Computed values

According to r²SCAN, Pd7Cu (Fm-3m) has a 4d-projected local density of states at the Fermi level per eV per palladium atom of 1.24 and a 3d-projected local density of states at the Fermi level per eV per copper atom of 0.29.

According to r²SCAN, the Ti-Co-Rh compound Ti<sub>6</sub>CoRh<sub>5</sub> (Cmmm, orthorhombic) has a 3d-projected local density of states at the Fermi level per eV per titanium atom of 1.30, a 3d-projected local density of states at the Fermi level per eV per cobalt atom of 0.30 and a 4d-projected local density of states at the Fermi level per eV per rhodium atom of 0.66.

According to r²SCAN, Y3Mg3AgGa2 (P-62m) has a 4d-projected local density of states at the Fermi level per eV per yttrium atom of 0.66, a 4d-projected local density of states at the Fermi level per eV per silver atom of 0.023, a 4s-projected local density of states at the Fermi level per eV per gallium atom of 0.009 and a 4p-projected local density of states at the Fermi level per eV per gallium atom of 0.38.

According to r²SCAN, the Sc-Mn-In compound Sc<sub>6</sub>Mn<sub>2</sub>In (Immm, orthorhombic) has a 3d-projected local density of states at the Fermi level per eV per scandium atom of 0.85, a 3d-projected local density of states at the Fermi level per eV per manganese atom of 0.55, a 5s-projected local density of states at the Fermi level per eV per indium atom of 0.011 and a 5p-projected local density of states at the Fermi level per eV per indium atom of 0.27.

According to r²SCAN, Ni6Pt12Cu (R-3) has a 3d-projected local density of states at the Fermi level per eV per nickel atom of 1.31, a 5d-projected local density of states at the Fermi level per eV per platinum atom of 0.84 and a 3d-projected local density of states at the Fermi level per eV per copper atom of 0.27.

According to r²SCAN, the Mn-Zn compound Mn<sub>2</sub>Zn (I4/mmm, tetragonal) has a 3d-projected local density of states at the Fermi level per eV per manganese atom of 0.61 and a 3d-projected local density of states at the Fermi level per eV per zinc atom of 0.012.

According to r²SCAN, the lanthanum nickel germanide La<sub>3</sub>Ni<sub>4</sub>Ge<sub>4</sub> (Immm, orthorhombic) has a 5d-projected local density of states at the Fermi level per eV per lanthanum atom of 0.78, a 4f-projected local density of states at the Fermi level per eV per lanthanum atom of 0.082, a 3d-projected local density of states at the Fermi level per eV per nickel atom of 0.75, a 4s-projected local density of states at the Fermi level per eV per germanium atom of 0.021 and a 4p-projected local density of states at the Fermi level per eV per germanium atom of 0.53.

At the r²SCAN level, Y<sub>4</sub>SiPS<sub>2</sub> (P2/m, monoclinic) shows a 4d-projected local density of states at the Fermi level per eV per yttrium atom of 0.33, a 3p-projected local density of states at the Fermi level per eV per silicon atom of 0.12, a 3p-projected local density of states at the Fermi level per eV per phosphorus atom of 0.058 and a 3p-projected local density of states at the Fermi level per eV per sulfur atom of 0.048.

At the r²SCAN level, the La-Pt-Cu-Zn compound LaPt<sub>2</sub>CuZn (I-4m2, tetragonal) shows a 5d-projected local density of states at the Fermi level per eV per lanthanum atom of 0.57, a 4f-projected local density of states at the Fermi level per eV per lanthanum atom of 0.065, a 5d-projected local density of states at the Fermi level per eV per platinum atom of 0.24, a 3d-projected local density of states at the Fermi level per eV per copper atom of 0.14 and a 3d-projected local density of states at the Fermi level per eV per zinc atom of 0.010.

According to r²SCAN, Mg3Ag2Ga4 (C2/m) has a 4d-projected local density of states at the Fermi level per eV per silver atom of 0.052, a 4s-projected local density of states at the Fermi level per eV per gallium atom of 0.040 and a 4p-projected local density of states at the Fermi level per eV per gallium atom of 0.42.

At the r²SCAN level, the lanthanum gold tin germanide La<sub>2</sub>Au<sub>3</sub>SnGe<sub>4</sub> (P-4m2, tetragonal) shows a 4p-projected local density of states at the Fermi level per eV per germanium atom of 0.36.

At the r²SCAN level, the cobalt nickel silicide CoNi<sub>3</sub>Si<sub>8</sub> (Pm-3m, cubic) shows a 3d-projected local density of states at the Fermi level per eV per cobalt atom of 0.11, a 3d-projected local density of states at the Fermi level per eV per nickel atom of 0.13 and a 3p-projected local density of states at the Fermi level per eV per silicon atom of 0.086.

According to r²SCAN, the Ca-Zn-Ga compound Ca<sub>3</sub>ZnGa<sub>2</sub> (P4/mmm, tetragonal) has a 3d-projected local density of states at the Fermi level per eV per calcium atom of 0.40, a 3d-projected local density of states at the Fermi level per eV per zinc atom of 0.005, a 4s-projected local density of states at the Fermi level per eV per gallium atom of 0.035 and a 4p-projected local density of states at the Fermi level per eV per gallium atom of 0.59.

At the r2SCAN+rVV10 level, Ca3Y4Te8 (C2/m) shows a 3d-projected local density of states at the Fermi level per eV per calcium atom of 0.19, a 4d-projected local density of states at the Fermi level per eV per yttrium atom of 0.74, a 5s-projected local density of states at the Fermi level per eV per tellurium atom of 0.002 and a 5p-projected local density of states at the Fermi level per eV per tellurium atom of 0.046.

At the r2SCAN+rVV10 level, Ba<sub>4</sub>SnTeBr<sub>2</sub> (P2/m, monoclinic) shows a 5d-projected local density of states at the Fermi level per eV per barium atom of 0.20, a 5s-projected local density of states at the Fermi level per eV per tin atom of 0.00, a 5p-projected local density of states at the Fermi level per eV per tin atom of 0.51, a 5s-projected local density of states at the Fermi level per eV per tellurium atom of 0.00, a 5p-projected local density of states at the Fermi level per eV per tellurium atom of 0.003 and a 4p-projected local density of states at the Fermi level per eV per bromine atom of 0.006.

At the r²SCAN level, the V-Fe-Ru compound VFeRu<sub>3</sub> (P-1, triclinic) shows a 3d-projected local density of states at the Fermi level per eV per vanadium atom of 0.98, a 3d-projected local density of states at the Fermi level per eV per iron atom of 0.79 and a 4d-projected local density of states at the Fermi level per eV per ruthenium atom of 0.60.

At the r²SCAN level, the Sr-Zn-Sn compound SrZnSn (P6<sub>3</sub>/mmc, hexagonal) shows a 4d-projected local density of states at the Fermi level per eV per strontium atom of 0.24, a 3d-projected local density of states at the Fermi level per eV per zinc atom of 0.001, a 5s-projected local density of states at the Fermi level per eV per tin atom of 0.001 and a 5p-projected local density of states at the Fermi level per eV per tin atom of 0.061.

At the r²SCAN level, the Sc-Zr-Al compound ScZr<sub>2</sub>Al (Cmcm, orthorhombic) shows a 3d-projected local density of states at the Fermi level per eV per scandium atom of 0.94, a 4d-projected local density of states at the Fermi level per eV per zirconium atom of 1.31 and a 3p-projected local density of states at the Fermi level per eV per aluminum atom of 0.25.

According to r²SCAN, the Cu-Ag-Au compound Cu<sub>2</sub>AgAu (P4/mmm, tetragonal) has a 3d-projected local density of states at the Fermi level per eV per copper atom of 0.088, a 4d-projected local density of states at the Fermi level per eV per silver atom of 0.049 and a 5d-projected local density of states at the Fermi level per eV per gold atom of 0.082.

At the r²SCAN level, TbRe2SiC (Cmcm) shows a 5d-projected local density of states at the Fermi level per eV per terbium atom of 0.39, a 5d-projected local density of states at the Fermi level per eV per rhenium atom of 0.65, a 3p-projected local density of states at the Fermi level per eV per silicon atom of 0.18 and a 2p-projected local density of states at the Fermi level per eV per carbon atom of 0.071.

At the r²SCAN level, the Mg-Rh-Bi compound MgRh<sub>2</sub>Bi (P4/mmm, tetragonal) shows a 4d-projected local density of states at the Fermi level per eV per rhodium atom of 0.36, a 6s-projected local density of states at the Fermi level per eV per bismuth atom of 0.079 and a 6p-projected local density of states at the Fermi level per eV per bismuth atom of 0.23.

At the r²SCAN level, Nb2VAlB8 (P6/mmm) shows a 4d-projected local density of states at the Fermi level per eV per niobium atom of 0.65, a 3d-projected local density of states at the Fermi level per eV per vanadium atom of 1.28, a 3p-projected local density of states at the Fermi level per eV per aluminum atom of 0.028 and a 2p-projected local density of states at the Fermi level per eV per boron atom of 0.083.

At the r²SCAN level, the scandium cobalt phosphide ScCoP (Pnma, orthorhombic) shows a 3d-projected local density of states at the Fermi level per eV per scandium atom of 0.31, a 3d-projected local density of states at the Fermi level per eV per cobalt atom of 0.45 and a 3p-projected local density of states at the Fermi level per eV per phosphorus atom of 0.10.

According to r²SCAN, the La-Au-Ga compound La<sub>2</sub>Au<sub>3</sub>Ga (Pmm2, orthorhombic) has a 5d-projected local density of states at the Fermi level per eV per lanthanum atom of 0.82, a 4f-projected local density of states at the Fermi level per eV per lanthanum atom of 0.12, a 5d-projected local density of states at the Fermi level per eV per gold atom of 0.056, a 4s-projected local density of states at the Fermi level per eV per gallium atom of 0.049 and a 4p-projected local density of states at the Fermi level per eV per gallium atom of 0.58.